Calculated properties

rev-vdW-DF2 gives TaHfSi in P4/nmm a unit cell volume (6 atoms) of 106.5 Å³.

HSEsol gives AuLaSb2 in P4/nmm a unit cell volume (Z = 2) of 202.7 Å³.

HSE06+D3(BJ) gives C5As4 in R3c a unit cell volume (hexagonal axes) of 1152 Å³ and a number of atoms in the cell of 54.

r2SCAN predicts that Ru3Sr2O8 in C2/m has a unit cell volume of 359.6 Å³ and a number of formula units Z of 2.

rVV10 predicts that covellite CuS in P63/mmc has a unit cell volume (Z = 6) of 210.8 Å³ and a volume per atom of 17.57 Å³.

r2SCAN gives Al2GaRe in P42/mnm a unit cell volume (Z = 4) of 293.8 Å³.

PET-OMat-S (machine-learned potential) gives zinc telluride in R3m a unit cell volume (hexagonal axes) of 532.1 Å³ and a number of formula units Z of 9.

PBEsol predicts that Al3Cu2Ru in Fmm2 has a unit cell volume of 325.1 Å³ and a number of atoms in the cell of 24.

PBEsol gives HfTiNb2Ge2 in I4mm a unit cell volume of 206.7 Å³ and a number of formula units Z of 2.

optB88-vdW gives LaIrPt in Imma a unit cell volume of 239.5 Å³ and a number of formula units Z of 4.

r2SCAN predicts that Au4Ag2Mg3 in C2/c has a unit cell volume of 632.2 Å³ and a number of atoms in the cell of 36.

HSE06 gives Pt5Ag2 in I4/mmm a unit cell volume (Z = 2) of 220.2 Å³ and a volume per atom of 15.73 Å³.

r2SCAN+SOC gives ScZrRh6 in P4/mmm a unit cell volume (Z = 1) of 119.9 Å³.

PBEsol predicts that calcium disilicide in P4332 has a unit cell volume (Z = 4) of 252.1 Å³ and a volume per atom of 21.01 Å³.

MACE-MPA-0 (machine-learned potential) gives half-Heusler TiPtGe in F-43m a unit cell volume of 215.5 Å³, a number of formula units Z of 4 and a volume per atom of 17.96 Å³.

r2SCAN gives Ag3CuZr2Si4 in C222 a unit cell volume (Z = 2) of 326.3 Å³ and a volume per atom of 16.31 Å³.

HSE06 gives V7Mn in I4/mmm a unit cell volume (16 atoms) of 201.6 Å³.

r2SCAN gives In3MgN4 in P-43m a unit cell volume of 120.0 Å³, a number of atoms in the cell of 8 and a volume per atom of 15.00 Å³.

Stillinger-Weber (force field) predicts that Zn3S2Te in I-4m2 has a unit cell volume of 273.7 Å³ and a number of atoms in the cell of 12.

r2SCAN gives ZnHf3N in Cmcm a unit cell volume (20 atoms) of 326.0 Å³ and a volume per atom of 16.30 Å³.

PET-MAD-S 1.6 (machine-learned potential) predicts that Sn3Au3CuIn2 in P3m1 has a unit cell volume of 204.6 Å³ and a number of formula units Z of 1.

SevenNet-0+D3(BJ) (machine-learned potential) gives cubic perovskite potassium metaniobate a unit cell volume of 65.72 Å³ and a number of atoms in the cell of 5.

LDA gives In4S3Te3 in R3m a unit cell volume (hexagonal axes) of 759.4 Å³, a number of formula units Z of 3 and a volume per atom of 25.31 Å³.

r2SCAN+rVV10 gives LiCs2Br3 in Cmcm a unit cell volume of 848.2 Å³, a number of atoms in the cell of 24 and a volume per atom of 35.34 Å³.

PBEsol gives SnSiGe2 in P3m1 a unit cell volume of 198.9 Å³, a number of atoms in the cell of 8 and a volume per atom of 24.86 Å³.

rMS-RPBEl predicts that ZnPbP2 in I-42d has a unit cell volume (Z = 4) of 390.6 Å³.

PBEsol gives FeB4 in Pnnm a unit cell volume (10 atoms) of 70.68 Å³ and a volume per atom of 7.068 Å³.

r2SCAN gives Pd2CaBr6 in P-31c a unit cell volume of 476.8 Å³, a number of formula units Z of 2 and a volume per atom of 26.49 Å³.

PBEsol gives CaLi2 in Fd-3m a unit cell volume of 652.3 Å³, a number of atoms in the cell of 24 and a volume per atom of 27.18 Å³.

HSE06 gives lutetium tellurate in Pnnm a unit cell volume of 259.7 Å³ and a number of formula units Z of 2.

r2SCAN predicts that LaSr3Si8 in R32 has a unit cell volume (hexagonal axes, 36 atoms) of 832.4 Å³.

HSE06 gives MoWO6 in R3m a unit cell volume (hexagonal axes) of 335.7 Å³, a number of formula units Z of 3 and a volume per atom of 13.99 Å³.